First-principles data

rock-salt neodymium monophosphide, Ca substituting for Nd (CaNd), 1 in 16 / SevenNet-l3i5 (machine-learned potential) / ΔE_sub: 0.89 eV
CoSb2-type iridium dinitride, Si substituting for Ir (SiIr), 1 in 12 / rev-vdW-DF2 (remark: doubtful: it includes the strain energy of another functional's geometry) / ΔE_sub: -1.39 eV
trigonal HfTaN2 (P-3m1), Ti substituting for Hf (TiHf), 1 in 9 / SOGGA / ΔE_sub: -0.24 eV
InGa2AlP4 (I-4), Si substituting for P, 1 in 16 / PBEsol (remark: doubtful) / ΔE_sub: 1.85 eV